First-principles data

We ran HSE06 on I-42d AgGaS2(103) on an I-42d AgAlSe2(103) substrate (remark: not checked against measurements) and found that its valence band offset Ev(AgGaS2) − Ev(AgAlSe2) is -0.16 eV and its conduction band offset Ec(AgGaS2) − Ec(AgAlSe2) is -0.20 eV.